DFT results

crystal & space group & case & method & cubic forces at classical thermal displacements percent of harmonic & four phonon percent of heat carrying phonons scattering & tunnelling percent of conductivity \\
\hline
BaN10Si7 & Pc, monoclinic & at T = 600 K & DFT (r2SCAN) & 16 & 10 & 23 \\
O6Si2Ti & C2/c, monoclinic & at T = 300 K & DFT (r2SCAN) & 13 & 13 & 4 \\
Ti8C5 & R-3m & at 600 K & DFT (r2SCAN) & 16 & 3 & 1 \\
strontium lanthanum gallate & I4mm, tetragonal & at T = 300 K & DFT (r2SCAN) & 13 & 17 & 11 \\
BaGaSb & P3m1, trigonal & at T = 600 K & r2SCAN+rVV10 & 27 & 15 & 4 \\
monoclinic copper difluoride & - & at T = 300 K & DFT (r2SCAN) & 22 & 13 & 5 \\
AgAlGeS4 & I-4 & at 300 K & DFT (r2SCAN) & 18 & 16 & 4 \\
half-Heusler HoNiSb & - & at T = 600 K & DFT (r2SCAN) & 20 & 13 & 2 \\
Mn6O11Sr & Cmc21, orthorhombic & at T = 300 K & r2SCAN+U & 14 & 6 & 17 \\
CuMnO8P2 & P21/m, monoclinic & at T = 300 K & r2SCAN+U & 14 & 15 & 13 \\
τ-MnAl & P4/mmm & at 600 K & DFT (r2SCAN) & 21 & 15 & 1 \\
tetragonal AuCl3Cs perovskite & I4/mmm, tetragonal & at T = 300 K & r2SCAN+rVV10 & 23 & 23 & 22 \\